## ZnBe4Te5 (zinc beryllium telluride) in I-4m2, temperature: 300
Boltzmann equation in PET-MAD, on a structure that the potential relaxed and DFT didn't results
wave-like tunneling fraction of κ_L at 300 K from the Boltzmann transport equation with a machine learning potential: 0.00 %
proportion of heat-carrying phonon scattering due to 4-phonon interactions at 300 K (Peierls-Boltzmann equation, machine-learning force field): 9.0 %
phonon mean free path at 50% cumulative lattice thermal conductivity at 300 K (BTE, machine-learning potential): 140.0 nm
lattice thermal conductivity along the a axis at 300 K from the Boltzmann transport equation with a machine learning interatomic potential: 33.36 W/(m·K)
bb component of the lattice thermal conductivity tensor at 300 K (BTE with MLIP force constants): 33.36 W/(m·K)
MLIP-based BTE lattice thermal conductivity along c at 300 K: 18.18 W/(m·K)

## SiSb in C2/m, temperature: 300
Boltzmann equation in PET-MAD, on a structure that the potential relaxed and DFT didn't results
wave-like tunneling fraction of κ_L at 300 K from the Boltzmann transport equation with a machine learning potential: 0.00 %
proportion of heat-carrying phonon scattering due to 4-phonon interactions at 300 K (Peierls-Boltzmann equation, machine-learning force field): 7.0 %
phonon mean free path at 50% cumulative lattice thermal conductivity at 300 K (BTE, machine-learning potential): 129.1 nm
lattice thermal conductivity along the a axis at 300 K from the Boltzmann transport equation with a machine learning interatomic potential: 3.33 W/(m·K)
bb component of the lattice thermal conductivity tensor at 300 K (BTE with MLIP force constants): 30.48 W/(m·K)
MLIP-based BTE lattice thermal conductivity along c at 300 K: 5.91 W/(m·K)

## LiRhO2 in R-3m, temperature: 300
Boltzmann equation in PET-MAD, on a structure that the potential relaxed and DFT didn't results
wave-like tunneling fraction of κ_L at 300 K from the Boltzmann transport equation with a machine learning potential: 5.62 %
proportion of heat-carrying phonon scattering due to 4-phonon interactions at 300 K (Peierls-Boltzmann equation, machine-learning force field): 31.3 %
phonon mean free path at 50% cumulative lattice thermal conductivity at 300 K (BTE, machine-learning potential): 6.9 nm
lattice thermal conductivity along the a axis at 300 K from the Boltzmann transport equation with a machine learning interatomic potential: 7.73 W/(m·K)
bb component of the lattice thermal conductivity tensor at 300 K (BTE with MLIP force constants): 7.73 W/(m·K)
MLIP-based BTE lattice thermal conductivity along c at 300 K: 2.97 W/(m·K)